Computed values

Formula	Space group	Method	Result
Lu2O2Se	P-3m1	r2SCAN+rVV10	unit-cell volume 80.90 Å³; number of formula units Z 1
silver thallium sulfide AgTlS<sub>2</sub>	I-4m2	r2SCAN meta-GGA	unit-cell volume (8 atoms) 179.1 Å³
alpha-gallium(III) oxide	R-3c	PET-MAD-S 1.6 (machine-learned potential)	conventional cell volume (hexagonal axes) 289.9 Å³; number of formula units Z 6
15R-silicon carbide	-	GFN1-xTB (tight binding)	volume of the unit cell (hexagonal axes, Z = 15) 338.7 Å³
D024 TiPd3	P63/mmc	SevenNet-l3i5 (machine-learned potential)	unit cell volume 242.6 Å³; number of atoms in the cell 16
BeSi<sub>4</sub>O<sub>9</sub>	C2	HSE06 hybrid DFT	cell volume (Z = 4) 674.8 Å³
BeGeN2	Pna21	r2SCAN+rVV10	unit cell volume 147.0 Å³; number of atoms in the cell 16
Cd<sub>3</sub>AlGa<sub>2</sub>Bi<sub>3</sub>Te<sub>3</sub>	Cc	r2SCAN meta-GGA	volume of the conventional unit cell (Z = 4) 1615 Å³; volume per atom 33.65 Å³
intermetallic Nb<sub>6</sub>FeSn<sub>2</sub>	P-62m	HSE06 hybrid DFT	unit cell volume 161.3 Å³; number of atoms in the cell 9
CoSbSe	Pmn2<sub>1</sub>	r2SCAN+D3	unit cell volume 109.4 Å³; number of atoms in the cell 6
intermetallic W<sub>2</sub>PtPd<sub>3</sub>	Pmm2	EAM (force field)	unit-cell volume 96.52 Å³; number of atoms in the cell 6
yttrium niobium sulfide Y<sub>2</sub>NbS<sub>5</sub>	Pnnm	r2SCAN+rVV10	unit cell volume 638.7 Å³; number of atoms in the cell 32; volume per atom 19.96 Å³
zirconium silver germanide Zr<sub>2</sub>Ag<sub>3</sub>Ge	Pmm2	WC	volume of the unit cell (6 atoms) 108.2 Å³; volume per atom 18.03 Å³
MAB phase Mo<sub>2</sub>AlB<sub>2</sub>	-	SOGGA	volume of the unit cell (Z = 2) 108.9 Å³
barium titanium phosphide BaTi<sub>2</sub>P<sub>2</sub>	I4/mmm	PET-OMat-S (machine-learned potential)	unit cell volume (Z = 2) 223.4 Å³
strontium scandium hafnium oxide SrSc<sub>2</sub>HfO<sub>6</sub>	P4/mmm	HSE06 hybrid DFT	unit cell volume 124.7 Å³; number of formula units Z 1; volume per atom 12.47 Å³